Simulation summary

- Ba2CuTeO6 [P-1], at 300 K: DFT (r2SCAN) median free path of the heat carriers 9.4 nm, v_median of heat-carrying phonons 2.3 km/s, median relaxation time of heat-carrying phonons 4.2 ps